Calculated properties

According to r2SCAN+rVV10, C18H16Cl2N2O10 [P-1] has an electric field gradient Vzz at N of -2.33 ×10²¹ V/m², a ηQ(N) of 0.02, a N NQCC (absolute value) of 1.15 MHz, a max. NQR freq. (N) of 0.869 MHz, an electric field gradient Vzz at Cl of 36.7 ×10²¹ V/m² and a ηQ(Cl) of 0.20.

According to DFT-r2SCAN, Ge2 Rh2 Sm1 [I4/mmm] has an electric field gradient Vzz at Rh of -2.24 ×10²¹ V/m², a ηQ(Rh) of 0.00, an electric field gradient Vzz at Ge of 4.73 ×10²¹ V/m², a ηQ(Ge) of 0.00, a Ge NQCC (absolute value) of 22.4 MHz and a max. NQR freq. (Ge) of 3.74 MHz.

According to DFT-r2SCAN, Ge1 Mg1 Ru1 [I4mm] has an electric field gradient Vzz at Mg of -0.89 ×10²¹ V/m², a ηQ(Mg) of 0.00, a Mg NQCC (absolute value) of 4.27 MHz, a max. NQR freq. (Mg) of 1.28 MHz, an electric field gradient Vzz at Ru of -4.01 ×10²¹ V/m² and a ηQ(Ru) of 0.00.

According to DFT-r2SCAN, Au3 Ba2 Ga5 [Ibam] has an electric field gradient Vzz at Ba of 3.68 ×10²¹ V/m², a ηQ(Ba) of 0.23, a Ba NQCC (absolute value) of 21.0 MHz and a max. NQR freq. (Ba) of 10.6 MHz.

According to DFT-r2SCAN, B1 Cu1 Mg1 Rh2 [P4/mmm] has an electric field gradient Vzz at Cu of -0.51 ×10²¹ V/m², a ηQ(Cu) of 0.00, a Cu NQCC (absolute value) of 2.70 MHz, a max. NQR freq. (Cu) of 1.35 MHz, an electric field gradient Vzz at B of 0.62 ×10²¹ V/m² and a ηQ(B) of 0.00.

At the DFT-r2SCAN level, Ba2 O6 Po1 Th1 [R-3] shows an electric field gradient Vzz at Ba of 9.89 ×10²¹ V/m², a ηQ(Ba) of 0.00, a Ba NQCC (absolute value) of 56.4 MHz, a max. NQR freq. (Ba) of 28.2 MHz, an electric field gradient Vzz at Th of 17.3 ×10²¹ V/m² and a ηQ(Th) of 0.00.

According to DFT-r2SCAN, Ag6 Sc1 Zr1 [C2/m] has an electric field gradient Vzz at Sc of 2.13 ×10²¹ V/m², a ηQ(Sc) of 0.04, a Sc NQCC (absolute value) of 11.3 MHz, a max. NQR freq. (Sc) of 2.43 MHz, an electric field gradient Vzz at Zr of 5.53 ×10²¹ V/m² and a ηQ(Zr) of 0.06.

At the DFT-r2SCAN level, Ag1 Rh5 Zn6 [Immm] shows an electric field gradient Vzz at Ag of -2.10 ×10²¹ V/m² and a ηQ(Ag) of 0.49.

At the DFT-r2SCAN level, Mg1 Ni3 P4 Rh3 [P-6m2] shows an electric field gradient Vzz at Mg of -0.54 ×10²¹ V/m², a ηQ(Mg) of 0.00, a Mg NQCC (absolute value) of 2.62 MHz, a max. NQR freq. (Mg) of 0.785 MHz, an electric field gradient Vzz at Ni of 1.02 ×10²¹ V/m² and a ηQ(Ni) of 0.00.

According to r2SCAN+rVV10, As4 Hf1 La3 [Cmmm] has an electric field gradient Vzz at Hf of -5.18 ×10²¹ V/m², a ηQ(Hf) of 0.28, a Hf NQCC (absolute value) of 422 MHz and a max. NQR freq. (Hf) of 89.7 MHz.

According to DFT-r2SCAN, O4 Rb5 Sc1 [Pmmn] has an electric field gradient Vzz at Sc of 2.37 ×10²¹ V/m², a ηQ(Sc) of 0.31, a Sc NQCC (absolute value) of 12.6 MHz and a max. NQR freq. (Sc) of 2.67 MHz.

According to DFT-r2SCAN, Rb2Zn(SeO4)2·6H2O [P2_1/c] has an electric field gradient Vzz at Rb of 1.87 ×10²¹ V/m², a ηQ(Rb) of 0.73, a Rb NQCC (absolute value) of 6.04 MHz, a max. NQR freq. (Rb) of 3.28 MHz, an electric field gradient Vzz at Zn of -3.51 ×10²¹ V/m² and a ηQ(Zn) of 0.25.

According to DFT-r2SCAN, Fe2 Ir3 Rh3 [Pmmm] has an electric field gradient Vzz at Fe of 0.55 ×10²¹ V/m².

At the DFT-r2SCAN level, C1 Ge1 Mg1 Y2 [P4/mmm] shows an electric field gradient Vzz at Y of -23.8 ×10²¹ V/m², a ηQ(Y) of 0.04, an electric field gradient Vzz at Mg of -5.52 ×10²¹ V/m², a ηQ(Mg) of 0.00, a Mg NQCC (absolute value) of 26.5 MHz and a max. NQR freq. (Mg) of 7.96 MHz.

According to r2SCAN+rVV10, Br6 In1 Li1 Mg1 [P-31c] has an electric field gradient Vzz at Br of -23.3 ×10²¹ V/m², a ηQ(Br) of 0.89, a Br NQCC (absolute value) of 174 MHz and a max. NQR freq. (Br) of 97.7 MHz.

At the r2SCAN+rVV10 level, Fe1 La2 Si1 [R3m] shows an electric field gradient Vzz at Fe of 2.84 ×10²¹ V/m², a ηQ(Fe) of 0.00, an electric field gradient Vzz at Si of 1.96 ×10²¹ V/m² and a ηQ(Si) of 0.00.

At the DFT-r2SCAN level, ordered LaGa1.5Al0.5 [Fmmm] shows an electric field gradient Vzz at Al of 0.29 ×10²¹ V/m², a ηQ(Al) of 0.37, an Al NQCC (absolute value) of 1.02 MHz and a max. NQR freq. (Al) of 0.297 MHz.

According to DFT-r2SCAN, Sc1 Y2 Zn1 [Imm2] has an electric field gradient Vzz at Sc of 3.84 ×10²¹ V/m², a ηQ(Sc) of 0.04, a Sc NQCC (absolute value) of 20.4 MHz, a max. NQR freq. (Sc) of 4.38 MHz, an electric field gradient Vzz at Zn of -0.69 ×10²¹ V/m² and a ηQ(Zn) of 0.25.

According to DFT-r2SCAN, Li1 Mg1 O4 Rh1 [Imma] has an electric field gradient Vzz at Li of -0.02 ×10²¹ V/m², a ηQ(Li) of 0.18, a Li NQCC (absolute value) of 0.020 MHz, a max. NQR freq. (Li) of 0.010 MHz, an electric field gradient Vzz at Mg of -0.56 ×10²¹ V/m² and a ηQ(Mg) of 0.27.

At the DFT-r2SCAN level, Bi1 In4 Mg3 [C2/m] shows an electric field gradient Vzz at Bi of -28.0 ×10²¹ V/m², a ηQ(Bi) of 0.49, a Bi NQCC (absolute value) of 285 MHz and a max. NQR freq. (Bi) of 46.6 MHz.

At the DFT-r2SCAN level, K1 O6 Ta1 W1 [Ima2] shows an electric field gradient Vzz at K of 2.16 ×10²¹ V/m², a ηQ(K) of 0.16, a K NQCC (absolute value) of 3.15 MHz, a max. NQR freq. (K) of 1.58 MHz, an electric field gradient Vzz at Ta of -9.83 ×10²¹ V/m² and a ηQ(Ta) of 0.53.

At the DFT-r2SCAN level, Ag1 Sn1 Ti1 [P6_3/mmc] shows an electric field gradient Vzz at Sn of 9.83 ×10²¹ V/m² and a ηQ(Sn) of 0.14.

At the r2SCAN+U level, Rb4K2Fe2O5 [C2/m] shows an electric field gradient Vzz at K of -2.14 ×10²¹ V/m², a ηQ(K) of 0.55, a K NQCC (absolute value) of 3.13 MHz, a max. NQR freq. (K) of 1.64 MHz, an electric field gradient Vzz at Fe of 6.92 ×10²¹ V/m² and a ηQ(Fe) of 0.62.

At the r2SCAN+rVV10 level, Ba8P4OF2 [I4/mmm] shows an electric field gradient Vzz at O of 6.24 ×10²¹ V/m², a ηQ(O) of 0.00, an O NQCC (absolute value) of 3.86 MHz, a max. NQR freq. (O) of 1.16 MHz, an electric field gradient Vzz at F of -2.30 ×10²¹ V/m² and a ηQ(F) of 0.00.

According to DFT-r2SCAN, Li2Ta2O3F6 [P3121] has an electric field gradient Vzz at Li of -0.059 ×10²¹ V/m², a ηQ(Li) of 0.92, a Li NQCC (absolute value) of 0.057 MHz, a max. NQR freq. (Li) of 0.033 MHz, an electric field gradient Vzz at Ta of -4.26 ×10²¹ V/m² and a ηQ(Ta) of 0.48.

At the DFT-r2SCAN level, Cu1 La2 N1 [Cmcm] shows an electric field gradient Vzz at Cu of 5.59 ×10²¹ V/m², a ηQ(Cu) of 0.59, a Cu NQCC (absolute value) of 29.7 MHz, a max. NQR freq. (Cu) of 15.7 MHz, an electric field gradient Vzz at N of -2.02 ×10²¹ V/m² and a ηQ(N) of 0.09.

At the r2SCAN+rVV10 level, C4H12Si [Pnma] shows an electric field gradient Vzz at Si of 0.193 ×10²¹ V/m² and a ηQ(Si) of 0.34.

At the DFT-r2SCAN level, Ga1 Hf1 Ta1 [Ima2] shows an electric field gradient Vzz at Hf of -8.16 ×10²¹ V/m², a ηQ(Hf) of 0.19, a Hf NQCC (absolute value) of 665 MHz, a max. NQR freq. (Hf) of 142 MHz, an electric field gradient Vzz at Ta of -10.1 ×10²¹ V/m² and a ηQ(Ta) of 0.65.

At the r2SCAN+rVV10 level, C12H13ClN2O4 [P-1] shows an electric field gradient Vzz at Cl of 2.05 ×10²¹ V/m², a ηQ(Cl) of 0.63, a Cl NQCC (absolute value) of 4.06 MHz and a max. NQR freq. (Cl) of 2.16 MHz.

At the DFT-r2SCAN level, Mo1 Ni14 Pt1 [Amm2] shows an electric field gradient Vzz at Mo of 2.78 ×10²¹ V/m², a Mo NQCC (absolute value) of 1.48 MHz and a max. NQR freq. (Mo) of 0.431 MHz.

According to DFT-r2SCAN, Ge4 Ni1 Rh3 Y2 [P-4m2] has an electric field gradient Vzz at Y of -2.43 ×10²¹ V/m², a ηQ(Y) of 0.25, an electric field gradient Vzz at Ni of -3.22 ×10²¹ V/m², a ηQ(Ni) of 0.00, a Ni NQCC (absolute value) of 12.6 MHz and a max. NQR freq. (Ni) of 6.31 MHz.

At the DFT-r2SCAN level, O14 P4 Pb1 Pd1 Si1 [P2_1/m] shows an electric field gradient Vzz at Pb of -17.6 ×10²¹ V/m², a ηQ(Pb) of 0.71, an electric field gradient Vzz at Si of 1.10 ×10²¹ V/m² and a ηQ(Si) of 0.16.